{"compound": "V-Pt-Zn compound VPt₁₂Zn₃", "space_group": "P4/mmm", "method": "r²SCAN", "E_hull [meV atom⁻¹]": 1, "atomization energy per atom [eV/atom]": 5.26, "density of states at the Fermi energy [per eV per atom]": 0.82, "Sommerfeld constant without mass enhancement [mJ/(mol K²)]": 30.9, "D_calc [g/cm3]": 18.23, "ΔE_f with SOC [eV/atom]": -0.407}
{"compound": "barium ruthenium gold nitride (Ba₂RuAuN)", "space_group": "P4/mmm", "method": "r2SCAN+rVV10", "E_hull [meV atom⁻¹]": 51, "atomization energy per atom [eV/atom]": 4.54, "density of states at the Fermi energy [per eV per atom]": 0.39, "Sommerfeld constant without mass enhancement [mJ/(mol K²)]": 4.60, "D_calc [g/cm3]": 7.93, "ΔE_f with SOC [eV/atom]": -0.579}
{"compound": "zinc antimonide (Zn₆Sb)", "space_group": "P4/mmm", "method": "r²SCAN", "E_hull [meV atom⁻¹]": 93, "atomization energy per atom [eV/atom]": 1.55, "density of states at the Fermi energy [per eV per atom]": 0.32, "Sommerfeld constant without mass enhancement [mJ/(mol K²)]": 5.25, "D_calc [g/cm3]": 7.03, "ΔE_f with SOC [eV/atom]": 0.072}
{"compound": "Zr-Au-In compound Zr₅AuIn₄", "space_group": "P4/mmm", "method": "r²SCAN", "E_hull [meV atom⁻¹]": 7, "atomization energy per atom [eV/atom]": 4.61, "density of states at the Fermi energy [per eV per atom]": 0.55, "Sommerfeld constant without mass enhancement [mJ/(mol K²)]": 12.9, "D_calc [g/cm3]": 8.62, "ΔE_f with SOC [eV/atom]": -0.472}
{"compound": "BaCa2YAu4", "space_group": "R-3m", "method": "r²SCAN", "E_hull [meV atom⁻¹]": 56, "atomization energy per atom [eV/atom]": 3.81, "density of states at the Fermi energy [per eV per atom]": 0.60, "Sommerfeld constant without mass enhancement [mJ/(mol K²)]": 11.36, "D_calc [g/cm3]": 8.70, "ΔE_f with SOC [eV/atom]": -0.817}
{"compound": "V-Mn-Ga compound VMn₄Ga₃", "space_group": "P4/mmm", "method": "r²SCAN", "E_hull [meV atom⁻¹]": 54, "atomization energy per atom [eV/atom]": 3.48, "density of states at the Fermi energy [per eV per atom]": 0.32, "Sommerfeld constant without mass enhancement [mJ/(mol K²)]": 6.08, "D_calc [g/cm3]": 7.01}
{"compound": "Ho-Pt-Al compound HoPtAl", "space_group": "Pnma", "method": "r²SCAN", "remark": "4f levels left out", "E_hull [meV atom⁻¹]": 0.0, "density of states at the Fermi energy [per eV per atom]": 0.42, "Sommerfeld constant without mass enhancement [mJ/(mol K²)]": 3.00, "D_calc [g/cm3]": 11.12, "ΔE_f with SOC [eV/atom]": -1.261}
{"compound": "technetium oxide (Tc₂O₅)", "space_group": "C2/c", "method": "r²SCAN", "E_hull [meV atom⁻¹]": 18, "atomization energy per atom [eV/atom]": 5.35, "density of states at the Fermi energy [per eV per atom]": 0.50, "Sommerfeld constant without mass enhancement [mJ/(mol K²)]": 8.19, "D_calc [g/cm3]": 5.95}
{"compound": "lanthanum copper phosphide (La₂Cu₆P₃)", "space_group": "P-62m", "method": "r²SCAN", "E_hull [meV atom⁻¹]": 60, "atomization energy per atom [eV/atom]": 4.42, "density of states at the Fermi energy [per eV per atom]": 0.45, "Sommerfeld constant without mass enhancement [mJ/(mol K²)]": 11.6, "D_calc [g/cm3]": 6.91}
{"compound": "Sc2AuZn2", "space_group": "I4mm", "method": "r²SCAN", "E_hull [meV atom⁻¹]": 46, "atomization energy per atom [eV/atom]": 3.43, "density of states at the Fermi energy [per eV per atom]": 0.46, "Sommerfeld constant without mass enhancement [mJ/(mol K²)]": 5.40, "D_calc [g/cm3]": 7.78, "ΔE_f with SOC [eV/atom]": -0.553}
{"compound": "palladium indium selenide (Pd₂InSe₃)", "space_group": "P-3m1", "method": "r²SCAN", "E_hull [meV atom⁻¹]": 54, "atomization energy per atom [eV/atom]": 3.49, "density of states at the Fermi energy [per eV per atom]": 0.39, "Sommerfeld constant without mass enhancement [mJ/(mol K²)]": 5.52, "D_calc [g/cm3]": 7.38}
{"compound": "Ni3Zn2B", "space_group": "C2/m", "method": "r²SCAN", "E_hull [meV atom⁻¹]": 0.0, "atomization energy per atom [eV/atom]": 4.13, "density of states at the Fermi energy [per eV per atom]": 0.42, "Sommerfeld constant without mass enhancement [mJ/(mol K²)]": 5.94, "D_calc [g/cm3]": 8.46}
{"compound": "Ca6Au2Ga", "space_group": "Fmmm", "method": "r²SCAN", "E_hull [meV atom⁻¹]": 54, "atomization energy per atom [eV/atom]": 2.98, "density of states at the Fermi energy [per eV per atom]": 0.53, "Sommerfeld constant without mass enhancement [mJ/(mol K²)]": 11.25, "D_calc [g/cm3]": 4.36, "ΔE_f with SOC [eV/atom]": -0.519}
{"compound": "silver magnesium sulfide (Ag₅MgS₄)", "space_group": "Immm", "method": "r²SCAN", "E_hull [meV atom⁻¹]": 78, "atomization energy per atom [eV/atom]": 3.14, "density of states at the Fermi energy [per eV per atom]": 0.38, "Sommerfeld constant without mass enhancement [mJ/(mol K²)]": 8.9, "D_calc [g/cm3]": 5.94}
{"compound": "SrY3Rh8", "space_group": "R3m", "method": "r²SCAN", "E_hull [meV atom⁻¹]": 2, "atomization energy per atom [eV/atom]": 5.45, "density of states at the Fermi energy [per eV per atom]": 0.54, "Sommerfeld constant without mass enhancement [mJ/(mol K²)]": 15.4, "D_calc [g/cm3]": 9.12}
{"compound": "BaLa5Bi6", "space_group": "C2/m", "method": "r2SCAN+rVV10", "E_hull [meV atom⁻¹]": 47, "atomization energy per atom [eV/atom]": 4.45, "density of states at the Fermi energy [per eV per atom]": 0.44, "Sommerfeld constant without mass enhancement [mJ/(mol K²)]": 12.4, "D_calc [g/cm3]": 7.68, "ΔE_f with SOC [eV/atom]": -1.243}